Task: estimate the DFT (r2SCAN) result for hexagonal B3F12La (space group P63/m, hexagonal).
Answer: E_CB2 − E_CB1 0.00 eV and E(VB) − E(VB−1) 0.00 eV